First-principles data

According to r2SCAN0, the barium mercury aluminum oxide Ba7HgAl16O32 in P1 has a unit-cell volume of 815.4 Å³ and a number of atoms in the cell of 56. At the PET-OMAD-S (machine-learned potential) level, intermetallic Ta5Cu3 in P4/mmm shows a unit-cell volume of 122.7 Å³ and a number of formula units Z of 1. According to LDA, Hf2CS MAX phase has a unit-cell volume of 113.5 Å³ and a number of atoms in the cell of 8. According to r²SCAN, KSbTe2 in R-3m has a unit-cell volume (hexagonal axes, 12 atoms) of 430.3 Å³. At the r²SCAN level, CABB double perovskite shows a unit-cell volume (40 atoms) of 1458 Å³ and a volume per atom of 36.45 Å³. At the GGA-PBE level, Ca2Mn2N in P4/mmm shows a unit-cell volume (Z = 1) of 95.96 Å³. According to r2SCAN+D3(BJ), AlTeAt in P-1 has a unit-cell volume of 226.7 Å³, a number of formula units Z of 2 and a volume per atom of 37.78 Å³. At the r²SCAN level, the iron gallium silicide Fe3GaSi2 in P212121 shows a unit-cell volume (24 atoms) of 279.4 Å³ and a volume per atom of 11.64 Å³. According to GFN1-xTB (tight binding), ordered MoS1.5Se0.5 in P3m1 (remark: doubtful: it relaxed to a cell whose proportions differ from the given one's by over 8%) has a unit-cell volume of 110.8 Å³, a number of atoms in the cell of 6 and a volume per atom of 18.46 Å³. At the r²SCAN level, the scandium nickel germanide Sc2Ni3Ge5 in Cmc21 shows a unit-cell volume (40 atoms) of 604.8 Å³ and a volume per atom of 15.12 Å³. At the r²SCAN level, the strontium lead titanium oxide SrPbTi2O6 in Fm-3m shows a unit-cell volume of 484.4 Å³, a number of atoms in the cell of 40 and a volume per atom of 12.11 Å³. According to BEEF-vdW, CuGa3As2Te2 in P-4m2 has a unit-cell volume (8 atoms) of 212.4 Å³ and a volume per atom of 26.55 Å³. According to MACE-MPA-0 (machine-learned potential), Zn3CdO4 in P-43m has a unit-cell volume of 107.6 Å³ and a number of atoms in the cell of 8. According to OFR2, the hafnium titanium nitride Hf2TiN2 in R-3m has a unit-cell volume (hexagonal axes, Z = 3) of 191.9 Å³. According to PET-OMat-S (machine-learned potential), ordered Hg0.25Cd0.75S0.75Se0.25 in P3m1 has a unit-cell volume (8 atoms) of 218.3 Å³. According to MACE-MPA-0 (machine-learned potential), the strontium copper germanide SrCuGe3 in I4mm has a unit-cell volume of 207.6 Å³, a number of formula units Z of 2 and a volume per atom of 20.76 Å³.